Calculated properties

Within r2SCAN, LiFeGe [Pmmn, #59] is found to have a heat of formation of -0.1 eV atom⁻¹.

Within r2SCAN, La3V2N6 [I4/mmm, #139] (spin polarisation off) is found to have a heat of formation of -1.5 eV atom⁻¹.

Within r2SCAN+rVV10, Mn2NiSb [P4/nmm, #129] is found to have a heat of formation of -0.1 eV atom⁻¹.

Within r2SCAN, Na3H2 [Pm-3m, #221] is found to have a heat of formation of 0.2 eV atom⁻¹.

LiMn2H4 [Fd-3m, #227] was studied in r2SCAN, where its heat of formation equals -0.1 eV atom⁻¹.

Within r2SCAN, Sr2RhTaO6 [I4/m, #87] is found to have a heat of formation of -2.7 eV atom⁻¹.

Within r2SCAN+rVV10, V2Mo2O11 [Imm2, #44] is found to have a heat of formation of -2.2 eV atom⁻¹.

Within r2SCAN, FeCoGaSi [F-43m, #216] is found to have a heat of formation of -0.2 eV atom⁻¹.

irarsite (IrAsS) [P213, #198] was studied in r2SCAN, where its heat of formation equals -0.7 eV atom⁻¹.

Within r2SCAN+rVV10, KCu2Te2 [I4/mmm, #139] is found to have a heat of formation of -0.5 eV atom⁻¹.

Within r2SCAN+U, KMnF6 [C2/m, #12] is found to have a heat of formation of -2.4 eV atom⁻¹.

Within LDA, PtAuCu6 [Fm-3m, #225] is found to have a heat of formation of -0.1 eV atom⁻¹.

La2Pt9B6 [R-3m, #166] was studied in PBE, where its heat of formation equals -0.5 eV atom⁻¹.

Within r2SCAN, CuVO3 [R3c, #161] is found to have a heat of formation of -1.9 eV atom⁻¹.

Within r2SCAN, LiTi3N4 [Cmmm] is found to have a heat of formation of -1.7 eV atom⁻¹.

Within PBE, NaMg4As3 [R-3m, #166] is found to have a heat of formation of -0.6 eV atom⁻¹.

MgHF3·H2O [P1, #1] was studied in r2SCAN, where its heat of formation equals -2.2 eV atom⁻¹.

PbS (lead monosulfide) [F-43m, #216] was studied in PBEsol, where its heat of formation equals -0.3 eV atom⁻¹. When PbS (Fm-3m) is measured, the formation enthalpy is -100 kJ/mol (298 K).

NaZrS2 [R-3m, #166] was studied in r2SCAN, where its heat of formation equals -1.7 eV atom⁻¹.

Within r2SCAN, W3Nb [Pm-3m, #221] is found to have a heat of formation of 0.6 eV atom⁻¹.

ThClF3 [P-6m2, #187] was studied in HSE06, where its heat of formation equals -3.7 eV atom⁻¹.

Sr4OI3Br3 [P63mc, #186] was studied in r2SCAN, where its heat of formation equals -2.3 eV atom⁻¹.

Within r2SCAN, CsAgF5 [P4/nmm, #129] is found to have a heat of formation of -1.7 eV atom⁻¹.

Within r2SCAN, NaVWO6 [P1] is found to have a heat of formation of -2.4 eV atom⁻¹.